First-principles data

K2RhBr2Cl4 (I4/mmm); r²SCAN; Curie temperature: 120 K; mean field temperature: 157 K; Curie Weiss temperature: 157 K; magnon bandwidth: 166 meV
Sc4Co3In (P4/mmm); r²SCAN; Curie temperature: 551 K; mean field temperature: 773 K; Curie Weiss temperature: 765 K